First-principles data

[r²SCAN+rVV10] monolayer WSSe (Se side down) on Ru(10-11): rigid work of separation = 1.352 J m⁻², vertical distance between the monolayer and the surface = 2.302 Å, WF of the contact = 5.003 eV, vacuum level (VL) shift due to the added sheet = -0.056 eV
[r²SCAN+rVV10] ML SnS in contact with Sc(0001) (remark: the sheet didn't stay whole): rigid work of separation = 4.96 J m⁻², WF of the contact = 3.72 eV, vacuum level (VL) shift due to the added sheet = 0.424 eV
[r²SCAN+rVV10] ML α-In2Se3 (octahedral In down) in contact with Ru(0001): rigid work of separation = 2.069 J m⁻², vertical distance between the monolayer and the surface = 2.22 Å, WF of the contact = 5.170 eV, vacuum level (VL) shift due to the added sheet = -1.095 eV
[r²SCAN+rVV10] monolayer GaTe on Ag(111): rigid work of separation = 0.631 J m⁻², vertical distance between the monolayer and the surface = 2.75 Å, WF of the contact = 4.28 eV
[r²SCAN+rVV10] ML arsenene in contact with PdTe2: rigid work of separation = 0.251 J m⁻², vertical distance between the monolayer and the surface = 3.42 Å, WF of the contact = 4.81 eV, vacuum level (VL) shift due to the added sheet = -0.233 eV
[r²SCAN+rVV10] ML SnSe2 in contact with TiTe2: rigid work of separation = 0.301 J m⁻², vertical distance between the monolayer and the surface = 3.264 Å, WF of the contact = 5.032 eV, vacuum level (VL) shift due to the added sheet = 0.261 eV
[r²SCAN+rVV10] ML Sb2Te3 in contact with VS2: rigid work of separation = 0.312 J m⁻², vertical distance between the monolayer and the surface = 3.29 Å, WF of the contact = 5.68 eV, vacuum level (VL) shift due to the added sheet = -0.726 eV
[r²SCAN+rVV10] ML GeS in contact with TiTe2: rigid work of separation = 0.312 J m⁻², vertical distance between the monolayer and the surface = 3.321 Å, WF of the contact = 5.021 eV, vacuum level (VL) shift due to the added sheet = -0.048 eV
[r²SCAN+rVV10] monolayer GeS on IrTe2: rigid work of separation = 0.354 J m⁻², vertical distance between the monolayer and the surface = 3.19 Å, WF of the contact = 5.09 eV, vacuum level (VL) shift due to the added sheet = -0.206 eV
[r²SCAN+rVV10] ML WSi2N4 in contact with Ag(111): rigid work of separation = 0.456 J m⁻², vertical distance between the monolayer and the surface = 3.07 Å, WF of the contact = 4.55 eV, vacuum level (VL) shift due to the added sheet = -1.10 eV
[r²SCAN+rVV10] monolayer SnSe2 on 1T-TaS2: rigid work of separation = 0.262 J m⁻², vertical distance between the monolayer and the surface = 3.29 Å, WF of the contact = 5.18 eV
[r²SCAN+rVV10] ML MoTe2 in contact with CoSi2(110): rigid work of separation = 0.872 J m⁻², vertical distance between the monolayer and the surface = 2.624 Å, WF of the contact = 5.087 eV, vacuum level (VL) shift due to the added sheet = -0.928 eV
[r²SCAN+rVV10] monolayer PbI2 on 1T-TaS2: rigid work of separation = 0.204 J m⁻², vertical distance between the monolayer and the surface = 3.46 Å, WF of the contact = 5.20 eV
[r²SCAN+rVV10] ML ZrSe3 in contact with CuZn(110) (remark: the sheet didn't stay whole): rigid work of separation = 1.21 J m⁻², vertical distance between the monolayer and the surface = 2.44 Å, WF of the contact = 4.81 eV, vacuum level (VL) shift due to the added sheet = 0.296 eV
[r²SCAN+rVV10] ML GaSe in contact with Nb(100) (remark: the sheet didn't stay whole): rigid work of separation = 5.229 J m⁻², vertical distance between the monolayer and the surface = 1.606 Å, WF of the contact = 3.676 eV, vacuum level (VL) shift due to the added sheet = 1.299 eV
[r²SCAN+rVV10] ML MoS2 in contact with HfN(100): rigid work of separation = 1.505 J m⁻², vertical distance between the monolayer and the surface = 2.77 Å, WF of the contact = 2.245 eV, vacuum level (VL) shift due to the added sheet = 2.328 eV
[r²SCAN+rVV10] ML BiOCl in contact with Mo(100): rigid work of separation = 1.003 J m⁻², vertical distance between the monolayer and the surface = 2.28 Å, WF of the contact = 4.000 eV, vacuum level (VL) shift due to the added sheet = 0.150 eV
[r²SCAN+rVV10] ML SnSe2 in contact with Mg(0001) (remark: the sheet didn't stay whole): rigid work of separation = 6.66 J m⁻², vertical distance between the monolayer and the surface = 0.962 Å, WF of the contact = 3.89 eV, vacuum level (VL) shift due to the added sheet = 0.880 eV
[r²SCAN+rVV10] ML WSSe (S side down) in contact with Ca2N: rigid work of separation = 1.66 J m⁻², vertical distance between the monolayer and the surface = 2.55 Å, WF of the contact = 3.57 eV, vacuum level (VL) shift due to the added sheet = 0.401 eV
[r²SCAN+rVV10] ML h-BN in contact with VS2: rigid work of separation = 0.294 J m⁻², vertical distance between the monolayer and the surface = 3.356 Å, WF of the contact = 5.671 eV, vacuum level (VL) shift due to the added sheet = -0.220 eV
[r²SCAN+rVV10] ML SnSe2 in contact with NiSi2(111): rigid work of separation = 0.903 J m⁻², vertical distance between the monolayer and the surface = 2.394 Å, WF of the contact = 4.763 eV
[r²SCAN+rVV10] ML Sb2Te3 in contact with Pd(110) (remark: the sheet didn't stay whole): rigid work of separation = 3.808 J m⁻², vertical distance between the monolayer and the surface = 1.523 Å, WF of the contact = 4.845 eV, vacuum level (VL) shift due to the added sheet = -0.120 eV
[r²SCAN+rVV10] monolayer ZrNCl on IrO2(110): rigid work of separation = 0.348 J m⁻², vertical distance between the monolayer and the surface = 2.31 Å, WF of the contact = 5.99 eV, vacuum level (VL) shift due to the added sheet = -0.225 eV
[r²SCAN+rVV10] ML WSe2 in contact with Ti(10-11): rigid work of separation = 1.741 J m⁻², vertical distance between the monolayer and the surface = 2.061 Å, WF of the contact = 4.129 eV, vacuum level (VL) shift due to the added sheet = 0.106 eV